First-principles data

Task: estimate the DD-RSH-CAM, as a correction to r2SCAN+rVV10 result for a MgCdTe2(010) slab (Pmn21, #31).
Answer: surface DD-RSH-CAM electron affinity 3.47 eV and surface DD-RSH-CAM ionization energy (IE) of the lowest-energy facet 6.36 eV